compound & symmetry & system & functional & result \\
\hline
tetragonal Ba4Hf3O10 & I4/mmm, tetragonal & - & DFT (r2SCAN) & root-mean-square displacement of Ba along one axis at 0 K 0.036 Å; root-mean-square displacement of Hf along one axis at 0 K 0.027 Å; root-mean-square displacement of O along one axis at 0 K 0.062 Å \\
orthorhombic CsCuNpS3 & Cmcm, orthorhombic & - & r²SCAN+rVV10 & 44 component of the elastic stiffness tensor in Voigt notation 16.7 GPa; 55 component of the elastic stiffness tensor in Voigt notation 30.9 GPa; 66 component of the elastic stiffness tensor in Voigt notation 20.5 GPa \\
TiGe2 (111) [Fddd]/ZnS (10-10) [P6_3mc] junction & - & - & r²SCAN+rVV10 & shortest interatomic distance across the interface 2.31 Å; interface dipole -0.879 eV \\
orthorhombic Y2CoNiZn & Imm2, orthorhombic & - & DFT (r2SCAN) & paramagnetic Curie temperature θp -51 K \\
tetragonal Y2Ni3RhGa4 & P-4m2, tetragonal & - & DFT (r2SCAN) & volume-specific absorption cross-section σ_abs/V of a small sphere in H₂O (400–700 nm) 22 μm²/μm³; volume-specific absorption cross-section σ_abs/V of a small sphere in H₂O (700–1350 nm) 5.5 μm²/μm³ \\
Nb2CdC & P63/mmc & - & DFT (r2SCAN) & resistivity ρ at 300 K 50.3 uOhm cm \\
orthorhombic ScZnAlSn & Pmmm, orthorhombic & - & DFT (r2SCAN) & tin electric field gradient (Vzz) 15.5 ×10²¹ V/m²; ηQ(Sn) 0.02 \\
hexagonal ScTiCuAl3 & P-6m2, hexagonal & (2,2) superlattice & OFR2 & average volume per atom 16.2 Å3/atom \\